With OFR2, we obtain for CoNi3Te8 (R-3) (remark: doubtful: it includes the strain energy of another functional's geometry) a NiTe2–CoTe2 mixing energy (Pa-3 endmembers as reference) of -1.469 meV atom⁻¹.